Computed values

| Compound | Space group | Theory | Result |
|---|---|---|---|
| Ba12Zn5In | Immm | r2SCAN meta-GGA | In local moment 0.13 Bohr magnetons |
| Ti3Ni2Pt | P2/m | r2SCAN meta-GGA | Ni local moment 0.23 Bohr magnetons |
| Sc10Ge3Te3 | P-62m | r2SCAN meta-GGA | Ge local moment -0.04 Bohr magnetons |
| Ag2Mn3O8 | C2/m | r²SCAN+U | Ag local moment -0.37 Bohr magnetons |